Simulation summary

Task: estimate the r²SCAN+rVV10 result for rhombohedral Bi2Sb2Te3 in R-3m.
Answer: shear modulus 20.7 GPa, Young's modulus 51.9 GPa, Poisson ratio 0.26, density 7.42 g/cm³, hydrostatic bulk modulus 33.2 GPa and universal anisotropy index 2.5